First-principles data

Calculations on copper(100) (Fm-3m) on AgYTe2(001) (P-421m) with r2SCAN+rVV10 (remark: this method failed a lab check: work of separation) yield a work of separation of 1.32 J/m².
With r2SCAN+rVV10, we obtain for Hg2CdGeF6 [C2/m] a convex hull distance ΔE_hull of 81 meV per atom, an E_coh per atom of 3.26 eV atom⁻¹, a calculated density of 7.03 g cm⁻³ and a formation energy E_f calculated with spin–orbit coupling (SOC) of -2.028 eV atom⁻¹.
Experimentally, NiSi2 (Fm-3m) has a formation enthalpy of -94.2 kJ/mol (298 K). Calculations on nickel disilicide [Pnnm] with MS-PBEl yield a formation enthalpy of -0.16 eV atom⁻¹.
With DFT (r2SCAN), we obtain for AgPdRhO4 (silver palladium rhodium oxide) [Imma] (temperature: 600 K) an a-axis lattice thermal conductivity of 3.6 W/mK, a κ_lat (b axis) of 3.1 W/mK and a κL along c of 3.4 W/mK.
Calculations on Ba2LaTaO6 (barium lanthanum tantalum oxide) [R-3] with DFT-PBEsol yield a min. optical phonon freq. at Γ (imag. as negative) of 31.58 cm⁻¹.
Calculations on the Co-Cu compound Co4Cu [I4/m] (lattice parameters set to Ir4Cu values) with PBEsol+DMFT yield a largest local d moment surviving at long times in the paramagnet of 1.657 μ_B and an instantaneous d-shell moment (maximum over sites) of 1.897 μ_B.
Calculations on MgCdTeSe [I212121] with r2SCAN+rVV10 shifted to the HSE06 gap yield a long-wavelength limit of the optical refractive index n∞ of 2.38, an ε_inf of 5.65, an index of refraction n for 589 nm light of 2.60, an optical anisotropy Δn in the long-wavelength limit of 0.002, a Δn at 589 nm of 0.005 and an optical absorption edge at 1 μm⁻¹ (direct transitions only) of 2.25 eV.
With r2SCAN+SOC, we obtain for 1T-zirconium diselenide (remark: The undoped crystal's own electrons and holes change the coefficient by 10 μV/K or more up to 10¹⁹ per cm³ at 600 K and up to 10¹⁹ at 900 K, and the second set's often at heavier doping and lower temperature too. Those values hang on the gap, and on giving electrons and holes the same relaxation time. r2SCAN usually makes a gap too narrow. HSE06 gives these bands a gap of 0.80 eV) an intrinsic S at 300 K of -4 μV/K, an intrinsic S at 600 K of -7 μV/K and an intrinsic S at 900 K of -12 μV/K.